First-principles data

compound; space group; case; experiment; functional; result
CoNi4Be5; R-3m; double counting: fixed, bands: r2scan, kelvin: 600; -; r2SCAN+DMFT at 600 K with a fixed double counting; "share of the density of states projected onto magnetic ions at the poorer gap edge in dynamical mean-field theory (0 if there is no gap or a wide band sets it) 0.00 %; electronic heat capacity coefficient by DMFT 5 mJ/(mol K²)"
LaMgGe2; I41/amd; -; -; r²SCAN; "energy above hull (E_hull) 9 meV atom⁻¹; cohesive energy 4.04 eV atom⁻¹; electronic DOS g(E_F) 0.23 per eV per atom; bare linear specific-heat coefficient γ_b 2.20 mJ/(mol K²); density ρ 5.59 g/cm3"
CsIr2As2; I4/mmm; -; -; r²SCAN; "energy above hull (E_hull) 0.0 meV atom⁻¹; cohesive energy 4.70 eV atom⁻¹; electronic DOS g(E_F) 0.25 per eV per atom; bare linear specific-heat coefficient γ_b 2.90 mJ/(mol K²); density ρ 9.20 g/cm3; formation enthalpy with spin-orbit coupling -0.542 eV atom⁻¹"
LiMnAs; P4/nmm; -; -; harmonic phonons in HSE06 (with PBEsol+U's Born charges); "first phononic band gap edge ratio ω_top/ω_bottom from HSE06 (1 when there is no gap) 1.21; harmonic ZPVE at the HSE06 level 33.2 meV atom⁻¹; vibrational contribution to the entropy at T = 298 K at the HSE06 level 96.6 J/(mol K); HSE06 harmonic constant-volume heat capacity C_V at 298 K 69.6 J/(mol K)"
Ba2USe2S2; I4/mmm; -; -; r2SCAN+rVV10; "energy above hull (E_hull) 54 meV atom⁻¹; cohesive energy 5.26 eV atom⁻¹; electronic DOS g(E_F) 0.26 per eV per atom; bare linear specific-heat coefficient γ_b 4.27 mJ/(mol K²); density ρ 5.45 g/cm3; formation enthalpy with spin-orbit coupling -2.115 eV atom⁻¹"
Cu3Sn; Cmcm; -; -; r²SCAN; "vib. entropy (50 K) 18.0 J/(mol K); vib. entropy (100 K) 57.2 J/(mol K); vib. entropy (200 K) 115.6 J/(mol K); vib. entropy (298 K) 153.2 J/(mol K); vib. entropy (600 K) 221.6 J/(mol K); vib. entropy (1000 K) 272.4 J/(mol K)"
SrAlBi; Pnma; -; -; r2SCAN+rVV10; "energy above hull (E_hull) 111 meV atom⁻¹; cohesive energy 3.34 eV atom⁻¹; electronic DOS g(E_F) 0.16 per eV per atom; bare linear specific-heat coefficient γ_b 1.14 mJ/(mol K²); density ρ 5.64 g/cm3; formation enthalpy with spin-orbit coupling -0.581 eV atom⁻¹"
Zr5ZnSb3; P63/mcm; -; -; r²SCAN; "C_v(50 K) 64.8 J/(mol K); C_v(100 K) 150.3 J/(mol K); C_v(200 K) 201.6 J/(mol K); C_v(298 K) 213.3 J/(mol K); C_v(600 K) 221.4 J/(mol K); C_v(1000 K) 223.2 J/(mol K)"
La3Mn2C6; P63/m; -; -; r²SCAN; "energy above hull (E_hull) 27 meV atom⁻¹; cohesive energy 6.10 eV atom⁻¹; electronic DOS g(E_F) 0.04 per eV per atom; bare linear specific-heat coefficient γ_b 1.1 mJ/(mol K²); density ρ 5.99 g/cm3"
CaAuScSe3; P21/m; -; -; r²SCAN; "energy above hull (E_hull) 84 meV atom⁻¹; cohesive energy 4.39 eV atom⁻¹; electronic DOS g(E_F) 0.03 per eV per atom; bare linear specific-heat coefficient γ_b 0.42 mJ/(mol K²); density ρ 6.30 g/cm3; formation enthalpy with spin-orbit coupling -1.533 eV atom⁻¹"
Heusler Co2VSi; -; -; -; PBEsol+DMFT at 600 K with a fixed double counting; "share of the density of states projected onto magnetic ions at the poorer gap edge in dynamical mean-field theory (0 if there is no gap or a wide band sets it) 0.00 %; electronic heat capacity coefficient by DMFT 39.6 mJ/(mol K²)"
MgCoPb; P4/nmm; -; -; PBEsol+DMFT; electronic heat capacity coefficient 8.352 mJ/(mol K²)
Sr2TmSbO6; P21/c; -; -; r²SCAN; "C_v(50 K) 40 J/(mol K); C_v(100 K) 99 J/(mol K); C_v(200 K) 168 J/(mol K); C_v(298 K) 201 J/(mol K); C_v(600 K) 234 J/(mol K); C_v(1000 K) 244 J/(mol K)"
Pd2AuSn4; C2/m; -; -; PBEsol+DMFT; electronic heat capacity coefficient 5.439 mJ/(mol K²)
La2TiZnAs2O2; P-4m2; -; -; PBEsol+DMFT; electronic heat capacity coefficient 13.088 mJ/(mol K²)
Ce2SnS5; Pbam; -; -; r²SCAN; "energy above hull (E_hull) 0.0 meV atom⁻¹; cohesive energy 4.96 eV atom⁻¹; electronic DOS g(E_F) 0.19 per eV per atom; bare linear specific-heat coefficient γ_b 3.52 mJ/(mol K²); density ρ 5.22 g/cm3"
chromium(III) telluride (Cr2Te3); P-31c; -; density 7 g/cm³; r²SCAN; "energy above hull (E_hull) 0.0 meV atom⁻¹; cohesive energy 3.22 eV atom⁻¹; electronic DOS g(E_F) 0.23 per eV per atom; bare linear specific-heat coefficient γ_b 2.70 mJ/(mol K²); density ρ 6.28 g/cm3; formation enthalpy with spin-orbit coupling -0.456 eV atom⁻¹"
Lu3TaO7; C2221; -; -; r2SCAN, quasi-harmonic to first order, at constant pressure, with the electrons' part, if any; r2SCAN isobaric heat capacity at 300 K 218 J/(mol K)
ordered Ta3W1.5Mo0.5; P21/m; -; -; r²SCAN; "energy above hull (E_hull) 21 meV atom⁻¹; cohesive energy 7.82 eV atom⁻¹; electronic DOS g(E_F) 0.88 per eV per atom; bare linear specific-heat coefficient γ_b 10.40 mJ/(mol K²); density ρ 16.93 g/cm3; formation enthalpy with spin-orbit coupling -0.093 eV atom⁻¹"
Nb4VB6; Cmmm; -; -; r²SCAN; "energy above hull (E_hull) 56 meV atom⁻¹; cohesive energy 6.94 eV atom⁻¹; electronic DOS g(E_F) 0.32 per eV per atom; bare linear specific-heat coefficient γ_b 8.5 mJ/(mol K²); density ρ 7.03 g/cm3"
RuRhSi2; Cm; -; -; r²SCAN; "energy above hull (E_hull) 81 meV atom⁻¹; cohesive energy 5.94 eV atom⁻¹; electronic DOS g(E_F) 0.29 per eV per atom; bare linear specific-heat coefficient γ_b 2.76 mJ/(mol K²); density ρ 8.45 g/cm3"
Ba2TaVO6; I4/mmm; -; -; r2SCAN+U; "vib. entropy (50 K) 14 J/(mol K); vib. entropy (100 K) 56 J/(mol K); vib. entropy (200 K) 145 J/(mol K); vib. entropy (298 K) 219 J/(mol K); vib. entropy (600 K) 374 J/(mol K); vib. entropy (1000 K) 496 J/(mol K)"
Y2IrZn; Fm-3m; -; -; r²SCAN; "energy above hull (E_hull) 40 meV atom⁻¹; cohesive energy 4.87 eV atom⁻¹; electronic DOS g(E_F) 0.50 per eV per atom; bare linear specific-heat coefficient γ_b 4.76 mJ/(mol K²); density ρ 8.64 g/cm3; formation enthalpy with spin-orbit coupling -0.657 eV atom⁻¹"
LaV2B2; I4/mmm; -; -; PBEsol+DMFT; electronic heat capacity coefficient 12.425 mJ/(mol K²)